tetragonal CuPt₄Ca₂Ge₃ [P4̄m2] | r²SCAN | V/N 18 Å3/atom
tetragonal ZnPd₆Hf [P4/mmm] | r²SCAN+D3(BJ)-ATM | V/N 15 Å3/atom
triclinic Cr₃CoY₄O₁₂ [P1̄] | r²SCAN+U and HSE06 | ε∞ 4.82 | ε0 − ε∞ 10.6 | index of refraction (n) 2.20 | birefringence Δn 0.036 | reflectance in the transparent region below the gap 0.140 | electronic polarisability 28.9 Å³ per formula unit
monoclinic AgLa₂P₂O [C2/m] | r²SCAN + spin-orbit coupling (remark: The undoped crystal's own electrons and holes change the coefficient by 10 μV/K or more up to 10¹⁹ per cm³ at 600 K and up to 10²⁰ at 900 K, and the second set's often at heavier doping and lower temperature too. Those values hang on the gap, and on giving electrons and holes the same relaxation time. r2SCAN usually makes a gap too narrow. HSE06 gives these bands a gap of 0.57 eV) | intrinsic S at 300 K -72 μV/K | intrinsic S at 600 K 0 μV/K | intrinsic S at 900 K 22 μV/K
HfMo2Be9 [R-3m] | r²SCAN | Be–Be nearest-neighbor distance 2.19 Å | closest Mo–Be contact distance 2.55 Å | closest Hf–Be contact distance 2.58 Å
orthorhombic TiHfO₄ [Cmmm] | r²SCAN | theoretical direct gap Eg,dir 2.625 eV
cubic MnHf [Pm3̄m] | r²SCAN | wavelength of the reflectance dip 540 nm | reflectance at the dip minimum 31 %
monoclinic Bi₆RhNi [C2/m] | r²SCAN+rVV10 | Drude plasma frequency 2.59 eV | √⟨v_F²⟩ 4.27 ×10⁵ m/s | product of resistivity and mean free path 33.0 ×10⁻¹⁶ Ω m² | lowest plasma frequency ωp 2.42 eV | ħω_p (max) 2.68 eV | resistivity × MFP along the best axis 30.8 ×10⁻¹⁶ Ω m²
Hf2ZrTi3N6 [C2/m] | r²SCAN | V/N 11 Å3/atom
C6H13NO2 [P1] | r²SCAN+rVV10 | Bader partial charge averaged over C sites 0.35 e | Bader partial charge averaged over H sites 0.13 e | Bader partial charge averaged over O sites -1.28 e | Bader partial charge averaged over N sites -1.18 e
tetragonal NiRu₂Y₃ [P4/mmm], (110) plane strained biaxially by +1% | SevenNet-0 (machine-learned potential) | strain-induced change in total energy 1.185 meV atom⁻¹ | mean in-plane normal stress in the tension-positive convention 0.940 GPa
Cu2O, neutral O vacancy, cuprite, charge 0 | RPA+ on HSE06's orbitals (remark: this method missed its lab check) | E_f relative to half a free O₂ molecule 2.51 eV
LuWO4 [P2/c] | r²SCAN+D3(BJ) | V/N 12 Å3/atom
monoclinic WTl₂KF₆ [P2₁/c] | r²SCAN+U | theoretical band-gap energy 2.3 eV
rock-salt LaP, S-for-P substitution | HSE06 | (+1/0) donor level above the valence band 0.13 eV | (+1/0) donor level below the conduction band 0.00 eV
hexagonal AlCuMg₂ [P6₃/mmc] | SevenNet-l3i5 (machine-learned potential) | V/N 17 Å3/atom
PbHfBr6 [C2/m] | r²SCAN+rVV10 | effective mass of electrons 1.40 mₑ
Pt3Bi2Sb2 [P21/c] | r²SCAN | V/N 24 Å3/atom
orthorhombic CuRh₂Sr₂Ge₃ [Amm2] | r²SCAN | optical dielectric constant (real part, 633 nm) -0.54 | optical dielectric constant (imaginary part, 633 nm) 15
monoclinic TiCuAgTe₃ [C2/m] | Boltzmann equation in r²SCAN | fractional contribution of intermode tunnelling to κph at T = 300 K from the phonon Boltzmann equation in r2SCAN 6.00 % | lattice thermal conductivity anisotropy κ_max/κ_min at 300 K (r2SCAN) 1.96 | smallest principal value of the lattice thermal conductivity tensor at 300 K calculated with the r²SCAN functional 1.00 W/m-K | mean relative phonon linewidth at 300 K (r2SCAN) 3.0 % | isotropic average of the lattice thermal conductivity tensor at 300 K (Boltzmann transport, r2SCAN meta-GGA) 1.49 W/m-K
orthorhombic Rh₃Sc₂Si₅ [Ibam] | r²SCAN | average atomic basin volume of scandium from Bader analysis 11.3 Å³ | average atomic basin volume of rhodium from Bader analysis 20.6 Å³ | average atomic basin volume of silicon from Bader analysis 14.0 Å³
ZnGa₂Te₄ (100) grown on InGaAs₂ (001) [zincblende (100)] | r²SCAN+rVV10 with HSE06 band edges | VBO (ZnGa₂Te₄ − InGaAs₂) -1.46 eV | CBO (ZnGa₂Te₄ − InGaAs₂) -0.48 eV
hexagonal ZrO | PBEsol | E_f -2.8 eV per atom
tetragonal NbTiZrHf [P4mm] | r²SCAN | N(EF) including spin-orbit coupling 1.25 per eV per atom | E_coh with spin-orbit coupling 5.57 eV per atom
a-Si₄₀N₃₀C₁₉H₁₁ (2.540 g/cc) | r²SCAN with HSE06's shift (remark: a learned potential made the glass; this method failed a lab check: refractive index) | index of refraction at 633 nm 2.305
rhombohedral Al₅Ga₂As₂Sb₅ [R3m] | LDA (remark: doubtful: the gap is so narrow that the bands may be inverted) | hole effective mass (harmonic mean over directions) 0.127 mₑ
Cs2Cu2Cl2IBr [Amm2] | BEEF-vdW | E_f -1.3 eV per atom
Y3Cu4Ge4 [Immm] | r²SCAN | temperature coefficient of resistivity at 300 K 0.36 % per K | 77 K resistivity 3.3 μΩ cm | lowest 8 nm nanowire resistivity among the three axes at 300 K 31 μΩ cm | 300 K current-weighted mean free path of conduction electrons 16 nm | Drude lifetime τD at T = 300 K 23 fs | electronic thermal conductivity κe at 300 K estimated using the Wiedemann-Franz law 35 W/m-K
Mg6CdZnO8 [P4/mmm], F on O's site, site 2e at 0 0.5 0.5, in the growth that favours it most | r²SCAN with HSE06 band edges (remark: further charges may be stable) | formation energy with the Fermi level at midgap 0.94 eV
InGaZnO4 [P2/m], N on O's site next to a vacancy of Ga, an ordered alloy | PBE0 (remark: the host may rearrange around N_O–v_Ga(+2); the host may rearrange around N_O(+2); the host may rearrange around v_Ga(0); v_Ga can rearrange into a lower defect) | binding energy ((N_{O}-V_{Ga})⁺² formed from N_{O}⁺² + V_{Ga}⁰, energy cost of separating the pair) 6.02 eV
monoclinic Mn₂CuF₉ [C2/m] | r²SCAN+U | theoretical band-gap energy 0.0 eV
hexagonal ZrHfCTe [P6₃mc] | r²SCAN | reflectance (λ = 450 nm) 35 % | reflectance (λ = 550 nm) 42 % | reflectance (λ = 633 nm) 49 % | reflectance (λ = 650 nm) 51 %